Simulation summary

LiNi<sub>7</sub> (Fm-3m), double counting: fixed, kelvin: 600
functional: PBEsol+DMFT at 600 K with a fixed double counting, paramagnetic
charge gap of the paramagnetic DMFT solution: 0.0 eV
m*/m<sub>band</sub> (DMFT): 1.9
DMFT Sommerfeld coefficient per mole of formula units: 95.4 mJ/(mol K²)
largest long-lived local moment along one axis in paramagnetic DMFT: 0.3 μB
maximum instantaneous local moment along a single axis (DMFT): 1.03 μB

TiMnAs (P-62m), double counting: fixed, kelvin: 600
functional: PBEsol+DMFT at 600 K with a fixed double counting, paramagnetic
charge gap of the paramagnetic DMFT solution: 0.0 eV
largest long-lived local moment along one axis in paramagnetic DMFT: 1.8 μB
maximum instantaneous local moment along a single axis (DMFT): 2.59 μB

Li2Sr2Ni2N3 (I4/mmm), double counting: following, kelvin: 600
functional: PBEsol+DMFT at 600 K, paramagnetic
charge gap of the paramagnetic DMFT solution: 0.0 eV
m*/m<sub>band</sub> (DMFT): 1.6
DMFT Sommerfeld coefficient per mole of formula units: 28.4 mJ/(mol K²)
largest long-lived local moment along one axis in paramagnetic DMFT: 0.3 μB
maximum instantaneous local moment along a single axis (DMFT): 1.06 μB

K<sub>3</sub>Ni<sub>4</sub>Co<sub>2</sub>Te<sub>6</sub> (Immm), double counting: fixed, kelvin: 600
functional: PBEsol+DMFT at 600 K with a fixed double counting, paramagnetic
charge gap of the paramagnetic DMFT solution: 0.0 eV
m*/m<sub>band</sub> (DMFT): 2.4
DMFT Sommerfeld coefficient per mole of formula units: 98.6 mJ/(mol K²)
largest long-lived local moment along one axis in paramagnetic DMFT: 1.3 μB
maximum instantaneous local moment along a single axis (DMFT): 1.77 μB

RhV<sub>2</sub>O<sub>6</sub> (P4<sub>2</sub>/mnm), double counting: following, kelvin: 600
functional: PBEsol+DMFT at 600 K, paramagnetic
charge gap of the paramagnetic DMFT solution: 0.0 eV
m*/m<sub>band</sub> (DMFT): 1.6
DMFT Sommerfeld coefficient per mole of formula units: 28.9 mJ/(mol K²)
largest long-lived local moment along one axis in paramagnetic DMFT: 0.4 μB
maximum instantaneous local moment along a single axis (DMFT): 1.47 μB

infinite-layer SrFeO2 (P4/mmm), double counting: following, kelvin: 600
functional: PBEsol+DMFT at 600 K, paramagnetic
charge gap of the paramagnetic DMFT solution: 1.1 eV
largest long-lived local moment along one axis in paramagnetic DMFT: 3.8 μB
maximum instantaneous local moment along a single axis (DMFT): 3.85 μB

LuNi<sub>4</sub>Au (F-43m), double counting: fixed, kelvin: 600
functional: PBEsol+DMFT at 600 K with a fixed double counting, paramagnetic
charge gap of the paramagnetic DMFT solution: 0.0 eV
m*/m<sub>band</sub> (DMFT): 1.6
DMFT Sommerfeld coefficient per mole of formula units: 20.5 mJ/(mol K²)
largest long-lived local moment along one axis in paramagnetic DMFT: 0.2 μB
maximum instantaneous local moment along a single axis (DMFT): 1.02 μB

Fe2O(PO4) (C2/c), double counting: following, kelvin: 600
functional: PBEsol+DMFT at 600 K, paramagnetic
charge gap of the paramagnetic DMFT solution: 4.2 eV
largest long-lived local moment along one axis in paramagnetic DMFT: 4.8 μB
maximum instantaneous local moment along a single axis (DMFT): 4.79 μB

PtGa<sub>2</sub>MoO<sub>6</sub> (Cmmm), double counting: following, kelvin: 600
functional: PBEsol+DMFT at 600 K, paramagnetic
charge gap of the paramagnetic DMFT solution: 0.0 eV
m*/m<sub>band</sub> (DMFT): 5.1
DMFT Sommerfeld coefficient per mole of formula units: 23.1 mJ/(mol K²)
largest long-lived local moment along one axis in paramagnetic DMFT: 1.4 μB
maximum instantaneous local moment along a single axis (DMFT): 1.93 μB

Mn2P3 (Pcca), double counting: fixed, kelvin: 600
functional: PBEsol+DMFT at 600 K with a fixed double counting, paramagnetic
charge gap of the paramagnetic DMFT solution: 0.0 eV
m*/m<sub>band</sub> (DMFT): 3.2
DMFT Sommerfeld coefficient per mole of formula units: 36.6 mJ/(mol K²)
largest long-lived local moment along one axis in paramagnetic DMFT: 1.3 μB
maximum instantaneous local moment along a single axis (DMFT): 2.21 μB

MgFeGe (P4/nmm), double counting: fixed, kelvin: 600
functional: PBEsol+DMFT at 600 K with a fixed double counting, paramagnetic
charge gap of the paramagnetic DMFT solution: 0.0 eV
m*/m<sub>band</sub> (DMFT): 3.7
DMFT Sommerfeld coefficient per mole of formula units: 32.8 mJ/(mol K²)
largest long-lived local moment along one axis in paramagnetic DMFT: 1.6 μB
maximum instantaneous local moment along a single axis (DMFT): 2.21 μB

LuCr<sub>2</sub>Ga<sub>4</sub> (I4/mmm), double counting: fixed, kelvin: 600
functional: PBEsol+DMFT at 600 K with a fixed double counting, paramagnetic
charge gap of the paramagnetic DMFT solution: 0.0 eV
m*/m<sub>band</sub> (DMFT): 3.4
DMFT Sommerfeld coefficient per mole of formula units: 45.6 mJ/(mol K²)
largest long-lived local moment along one axis in paramagnetic DMFT: 1.9 μB
maximum instantaneous local moment along a single axis (DMFT): 2.80 μB